First-principles data

Formula & Symmetry & System & Theory & Remark & Result \\
\hline
HoNaRb$_2$F$_6$ & I4/m & Nd substitutional on Na (Nd$_\text{Na}$) & HSE06 & 4f levels left out & charge-state transition level (2+/+) referenced to the VBM 7.32 eV; charge-state transition level (2+/+) under the CBM 1.57 eV; charge-state transition level (+/0) referenced to the VBM 7.99 eV; charge-state transition level (+/0) under the CBM 0.90 eV; charge-state transition level (0/−) referenced to the VBM 8.37 eV; charge-state transition level (0/−) under the CBM 0.52 eV \\
theta-Al$_2$O$_3$ & - & O interstitial (O$_\text{i}$) & DD-RSH-CAM & further charges may be stable & charge-state transition level (0/−) referenced to the VBM 4.81 eV; charge-state transition level (0/−) under the CBM 3.89 eV; charge-state transition level (−/2−) referenced to the VBM 4.91 eV; charge-state transition level (−/2−) under the CBM 3.78 eV \\
TiNaCsO$_3$ & Cmcm & missing O atom (v$_\text{O}$), site multiplicity 8, Wyckoff letter e, coordinates 0.29 0 0 & r2SCAN with HSE06 band edges & further charges may be stable & charge-state transition level (2+/+) referenced to the VBM 3.05 eV; charge-state transition level (2+/+) under the CBM 2.12 eV; charge-state transition level (+/0) referenced to the VBM 3.70 eV; charge-state transition level (+/0) under the CBM 1.46 eV \\
Sn$_2$Cd$_2$SbP$_3$ & C2 & In substitutional on Cd (In$_\text{Cd}$) & r2SCAN+rVV10 with HSE06 band edges & - & charge-state transition level (+/0) referenced to the VBM 0.80 eV; charge-state transition level (+/0) under the CBM 0.01 eV \\
cubic Sc$_2$O$_3$ & - & Mg–vacancy defect pair (Mg$_\text{Sc}$–v$_\text{Sc}$) & PBE0 & - & charge-state transition level (0/−) referenced to the VBM 1.77 eV \\
ordered Hf$_{0.75}$Zr$_{0.25}$O$_2$ & I$\bar{4}$2m & Co substitutional on Hf (Co$_\text{Hf}$), 4d site at (0, 0.5, 0.25) & r2SCAN with HSE06 band edges & further charges may be stable & charge-state transition level (−/2−) referenced to the VBM 2.39 eV; charge-state transition level (−/2−) under the CBM 3.77 eV; charge-state transition level (2−/3−) referenced to the VBM 5.35 eV \\
Li$_4$CaB$_2$O$_6$ & Pnnm & missing Ca atom (v$_\text{Ca}$) & HSE06 & - & charge-state transition level (−/2−) referenced to the VBM 1.36 eV; charge-state transition level (−/2−) under the CBM 5.33 eV \\
Ag2GaAlS4 & I-4 & N on S's site & DD-RSH-CAM & - & charge-state transition level (0/−) referenced to the VBM 1.09 eV; charge-state transition level (0/−) under the CBM 2.24 eV \\
Sn$_2$HgMgAs$_4$ & I$\bar{4}$ & missing Mg atom (v$_\text{Mg}$) & r2SCAN+rVV10 with HSE06 band edges & further charges may be stable & charge-state transition level (+/0) referenced to the VBM 0.19 eV; charge-state transition level (+/0) under the CBM 0.26 eV; charge-state transition level (0/2−) referenced to the VBM 0.20 eV; charge-state transition level (0/2−) under the CBM 0.26 eV \\
Al$_2$Ca$_3$O$_6$ & I4/mmm & Al interstitial (Al$_\text{i}$) & DD-RSH-CAM & further charges may be stable & charge-state transition level (3+/2+) referenced to the VBM 4.50 eV; charge-state transition level (3+/2+) under the CBM 1.39 eV; charge-state transition level (2+/+) referenced to the VBM 4.85 eV; charge-state transition level (2+/+) under the CBM 1.04 eV \\
Zn$_2$P$_2$S$_6$ & C2/m & N substitutional on S (N$_\text{S}$), crystallographic position 8j, x/a = 0.25, y/b = 0.33, z/c = 0.25 & HSE06 & - & charge-state transition level (+/−) referenced to the VBM 0.45 eV; charge-state transition level (+/−) under the CBM 2.73 eV \\
RbYO2 & R-3m & Y vacancy & r2SCAN with HSE06 band edges & - & charge-state transition level (2−/3−) referenced to the VBM 2.09 eV; charge-state transition level (2−/3−) under the CBM 3.07 eV \\
AgPS & Pnma & Cl on S's site & HSE06 & - & charge-state transition level (+/−) referenced to the VBM 0.50 eV; charge-state transition level (+/−) under the CBM 0.39 eV \\
half-Heusler NiScSb & F$\bar{4}$3m & Se substitutional on Sb (Se$_\text{Sb}$) & HSE06 & further charges may be stable & charge-state transition level (+/0) referenced to the VBM 0.37 eV; charge-state transition level (+/0) under the CBM 0.03 eV \\
Mo$_2$YSbO$_9$ & C2/c & N substitutional on O (N$_\text{O}$), 8f (0.19, 0.41, 0.92) & HSE06 & - & charge-state transition level (+/0) referenced to the VBM 1.06 eV; charge-state transition level (+/0) under the CBM 3.17 eV; charge-state transition level (0/−) referenced to the VBM 1.41 eV; charge-state transition level (0/−) under the CBM 2.82 eV \\
Ga$_4$SiO$_8$ & C2/m & Cl substitutional on O (Cl$_\text{O}$), 4i site at (0.35, 0, 0.54) & r2SCAN with HSE06 band edges & - & charge-state transition level (+/0) referenced to the VBM 3.65 eV; charge-state transition level (+/0) under the CBM 0.95 eV; charge-state transition level (0/−) referenced to the VBM 4.09 eV \\